DFT results

Pt(111)/NaTaO3(120) (orthorhombic perovskite type) interface by r²SCAN+rVV10 (remark: this method failed a lab check: a work of adhesion's change between two substrates) => separation work 0.880 J m-2, adhesion work (no more than twice the surface energy of the metal) 0.883 J m-2, θc 125 deg
P4/mmm BaNb7O9(001) on top of P6/mmm YGa2(10-11) by r²SCAN+rVV10 => ideal work of separation (W_sep) 1.40 J m-2, minimum interfacial distance 2.15 Å, contact potential difference Φ(BaNb7O9) − Φ(YGa2) -1.02 eV
C2/m As2Te3(001) on top of Pnma YF3(111) by r²SCAN+rVV10 => ideal work of separation (W_sep) 0.37 J m-2, minimum interfacial distance 2.82 Å, interface dipole potential -0.42 eV
Ru(0001) on HfO2(101) (tetragonal zirconia structure) by r²SCAN+rVV10 (remark: this method failed a lab check: a work of adhesion's change between two substrates) => separation work 1.68 J m-2, adhesion work (no more than twice the surface energy of the metal) 1.68 J m-2, θc 119 deg
F-43m TiNiSn(110) on top of Fd-3m Ca2Ta2O7(110) by r²SCAN+rVV10 => ideal work of separation (W_sep) 1.06 J m-2, minimum interfacial distance 1.88 Å, interface dipole potential 0.98 eV
Pnma Co2Si(001) on top of P-6m2 WN(0001) by r²SCAN+rVV10 => ideal work of separation (W_sep) 6.10 J m-2, minimum interfacial distance 2.30 Å, contact potential difference Φ(Co2Si) − Φ(WN) -0.38 eV
P4/nmm TaMoN(001) on Pm-3m Cu3Au(100) by r²SCAN+rVV10 => ideal work of separation (W_sep) 2.08 J m-2, minimum interfacial distance 2.13 Å, contact potential difference Φ(TaMoN) − Φ(Cu3Au) -1.83 eV
Fm-3m Ar(111) on top of P21 Te2O5(001) by r²SCAN+rVV10 => ideal work of separation (W_sep) 0.139 J m-2, minimum interfacial distance 3.29 Å, interface dipole potential -0.111 eV
R-3c NaNO3(0001) on top of C2/c ZnSiO3(100) by r²SCAN+rVV10 => ideal work of separation (W_sep) 0.62 J m-2, minimum interfacial distance 2.04 Å
P42/mnm MgF2(110) on top of Pnma YF3(010) by r²SCAN+rVV10 => ideal work of separation (W_sep) 0.88 J m-2, minimum interfacial distance 1.92 Å, interface dipole potential 1.09 eV
P4/mmm TiAl(101) on Pnma MoO3(100) by r²SCAN+rVV10 (remark: this method failed a lab check: work of separation) => ideal work of separation (W_sep) 3.44 J m-2
P-4m2 Si3Ge(210) [diamond structure (310)] on top of Pm-3m KMgF3(100), fit 3 by r²SCAN+rVV10 => ideal work of separation (W_sep) 0.351 J m-2, minimum interfacial distance 1.76 Å, interface dipole potential 1.43 eV